Simulation summary

compound & space group & functional & result \\
\hline
Co$_5$NiCu & I4mm, tetragonal & GGA-PBEsol & unit-cell volume (Z = 2) 147.5 Å³ \\
Rb2FeSnCl6 & Immm & r2SCAN+U+rVV10 & cell volume V 568.2 Å³; number of formula units Z 2 \\
Rh$_3$NiAl$_4$ & P4/mmm, tetragonal & GGA-PBEsol & unit cell volume (Z = 1) 102.5 Å³ \\
TeSe3 & P3121 & r²SCAN & conventional cell volume 367.7 Å³; number of atoms in the cell 12; volume per atom 30.64 Å³ \\
ScAl$_3$O$_6$ & Pbcn, orthorhombic & r²SCAN & volume of the conventional unit cell 438.8 Å³; number of atoms in the cell 40 \\
In$_2$PbF$_4$ & I4/mmm, tetragonal & DFT-LDA & cell volume (14 atoms) 246.5 Å³; volume per atom 17.61 Å³ \\
delafossite CuAlO$_2$ & R$\bar{3}$m, rhombohedral & MACE-MPA-0 (machine-learned potential) & unit cell volume (hexagonal axes) 123.8 Å³; number of formula units Z 3 \\
Y$_{11}$Ir$_5$O$_{28}$ & P1, triclinic & r²SCAN & unit cell volume (44 atoms) 558.8 Å³ \\